First-principles data

r2SCAN gives Sb₂O₅ (Pbam) a valence-band separation E_v1 − E_v2 of 0.19 eV.
r2SCAN gives Cs3SrHg2F9 (P-3m1) a valence-band separation E_v1 − E_v2 of 0.00 eV.
r2SCAN+rVV10 gives ScCeCsS₅ (Cmcm) a valence-band separation E_v1 − E_v2 of 0.25 eV.
r2SCAN gives PdAc₄O₇ (C2/m) a valence-band separation E_v1 − E_v2 of 0.08 eV.
r2SCAN gives Rb₂SrSe₂O₆ (R3̄m) a valence-band separation E_v1 − E_v2 of 0.22 eV.
r2SCAN+rVV10 gives ZrAg₂Br₆ (R3̄) a valence-band separation E_v1 − E_v2 of 0.00 eV.
r2SCAN gives Ga₃KRb₂F₁₂ (R3̄m) a valence-band separation E_v1 − E_v2 of 0.00 eV.
r2SCAN predicts that MoIn₂Ra₃O₉ (P3̄m1) has a valence-band separation E_v1 − E_v2 of 0.00 eV.
r2SCAN gives BaSiN₂ (Cmce) a valence-band separation E_v1 − E_v2 of 0.19 eV.
r2SCAN+rVV10 predicts that CsBaVS4 (Pnma) has a valence-band separation E_v1 − E_v2 of 0.00 eV.
r2SCAN predicts that TlLiKF₅ (C2/c) has a valence-band separation E_v1 − E_v2 of 0.00 eV.
r2SCAN predicts that Cd₂GeO₄ (Fddd) has a valence-band separation E_v1 − E_v2 of 0.00 eV.
r2SCAN+rVV10 gives InTl₃Br₄ (I4/mmm) a valence-band separation E_v1 − E_v2 of 0.66 eV.
r2SCAN+rVV10 predicts that Cs3SbO3 (P213) has a valence-band separation E_v1 − E_v2 of 0.00 eV.
r2SCAN+rVV10 predicts that C₁₁H₁₂N₂OS (P1̄) has a valence-band separation E_v1 − E_v2 of 0.04 eV.
r2SCAN+rVV10 predicts that SrNaCsCl₄ (P2₁/m) has a valence-band separation E_v1 − E_v2 of 0.09 eV.
r2SCAN+rVV10 predicts that C10H8N2O2 (C2/c) has a valence-band separation E_v1 − E_v2 of 0.00 eV.
r2SCAN gives ordered Cs₀.₅Li₀.₅NH₂ (P6₂22) a valence-band separation E_v1 − E_v2 of 0.01 eV.
r2SCAN predicts that Cs2KBiF6 (Fm-3m) has a valence-band separation E_v1 − E_v2 of 2.06 eV.
r2SCAN+rVV10 gives C₇H₈O₃ (P1̄) a valence-band separation E_v1 − E_v2 of 0.20 eV.
r2SCAN+rVV10 gives C₂₀H₁₆O₂ (P1̄) a valence-band separation E_v1 − E_v2 of 0.00 eV.
r2SCAN+rVV10 gives C₈H₂₀BiCuI₅N (P1̄) a valence-band separation E_v1 − E_v2 of 0.08 eV.
r2SCAN+rVV10 predicts that TaBaFrS₄ (P2₁/m) has a valence-band separation E_v1 − E_v2 of 0.06 eV.
r2SCAN+rVV10 predicts that FrSeH (I4/m) has a valence-band separation E_v1 − E_v2 of 0.00 eV.